the RPA on formation and cohesion (on r2SCAN's orbitals) gives D019 GaFe3 (space group P6_3/mmc) an atomisation energy per atom within the random phase approximation (RPA) of 4.00 eV/atom and a RPA energy of formation ΔEf of -0.156 eV/atom.